[vdW-DF2] Ba₃ScAlO₆ (Cmmm, #65) (remark: doubtful: it includes the strain energy of another functional's geometry): energy difference ΔE with respect to the Cmcm ordered configuration = 1.875 meV per atom